crystal & space group & case & method & constant-volume heat capacity at 298 K (r2SCAN, harmonic approximation) [J/(mol K)] & measured \\
\hline
rock-salt NbC & Fm-3m & at: L & r2SCAN, harmonic, at constant volume & 37.0 & heat capacity 36.23 J/(mol K) (single crystal, 298 K) \\
HfAuAl & Pnma, #62 & element: Au & r2SCAN, harmonic, at constant volume & 69.9 & - \\
YAgSe2 & Pnma, #62 & - & r2SCAN+rVV10, harmonic, at constant volume & 96.4 & - \\
ZrCl4 & C2/m & - & r2SCAN+D4, harmonic, at constant volume & 115.0 & ZrCl4 (P2/c): heat capacity 28.7 cal/(mol K) (298 K) \\
BeCO3 & Ama2, #40 & - & r2SCAN, harmonic, at constant volume & 63.5 & - \\
Au2InSn3 & Pn-3m, #224 & - & r2SCAN, harmonic, at constant volume & 147.0 & - \\
tetragonal BiOI & P4/nmm & - & r2SCAN+rVV10, harmonic, at constant volume & 68.7 & - \\
B2 ThTe & - & at: M & r2SCAN, harmonic, at constant volume & 49.0 & - \\
Ni5SiSe2 & I4/mmm & - & r2SCAN+rVV10, harmonic, at constant volume & 180.8 & - \\
LaAcAl2O6 & P4/mmm, #123 & at: M & r2SCAN, harmonic, at constant volume & 189 & - \\
LiNiH3 & Pm-3m & - & r2SCAN, harmonic, at constant volume & 69.0 & - \\
MnP-type NiSi & Pnma, #62 & - & r2SCAN, harmonic, at constant volume & 43.2 & heat capacity 10.9 cal/(mol K) (293 K) \\
SrHf2O4F2 & C2/c, #15 & - & r2SCAN+rVV10, harmonic, at constant volume & 178.2 & - \\
YNiSi & P-6m2, #187 & - & r2SCAN, harmonic, at constant volume & 69.0 & - \\
LiMgHg2 & P4/mmm, #123 & - & r2SCAN, harmonic, at constant volume & 94.4 & - \\
Cs2KTiF6 & I4/mmm, #139 & - & r2SCAN, harmonic, at constant volume & 225 & - \\
ThOF2 & I41/amd, #141 & - & r2SCAN+rVV10, harmonic, at constant volume & 84.4 & - \\
NaBaSb & P-62m, #189 & - & r2SCAN, harmonic, at constant volume & 73.2 & - \\
KRhTe2 & P-3m1, #164 & element: Te & r2SCAN+rVV10, harmonic, at constant volume & 96.0 & - \\
ScOCl & P4/nmm, #129 & - & r2SCAN+rVV10, harmonic, at constant volume & 60.9 & - \\
Cu2ZnSiO4 & C222, #21 & element: Cu & r2SCAN, harmonic, at constant volume & 144.8 & - \\
SmAlO3 perovskite & - & - & r2SCAN, harmonic, at constant volume & 91.0 & - \\
Li4ZnPF3 & Cmcm, #63 & - & r2SCAN, harmonic, at constant volume & 188.1 & - \\
TlLaSe2 & P63/mmc, #194 & element: Tl & r2SCAN, harmonic, at constant volume & 97.6 & - \\
NaYCu2O4 & P4/mmm & - & r2SCAN, harmonic, at constant volume & 165.6 & - \\
Co2NiBe2B & P-3m1, #164 & - & r2SCAN, harmonic, at constant volume & 114.0 & - \\
NaLiMoO4 & P4122 & element: Li & r2SCAN, harmonic, at constant volume & 133.7 & - \\
Pd2CuZn & Fm-3m, #225 & element: Cu & r2SCAN, harmonic, at constant volume & 94.8 & - \\
NaAcTe2 & R-3m, #166 & element: Na & r2SCAN, harmonic, at constant volume & 98.0 & - \\
AgScS2 & Fd-3m, #227 & - & r2SCAN, harmonic, at constant volume & 93.2 & - \\
stannite-type Cu2HgSnTe4 & - & element: Cu & r2SCAN, harmonic, at constant volume & 194.4 & - \\
LiMgH3 & R3c, #161 & - & r2SCAN, harmonic, at constant volume & 61.0 & - \\